DFT results

DFT (LDA) gives CaMnBr₅Cl in P1, triclinic (remark: doubtful: it includes the strain energy of another functional's geometry) an energy relative to the composition-weighted average of CaMnCl₆ and CaMnBr₆ in their C2 forms of -4.671 meV/atom.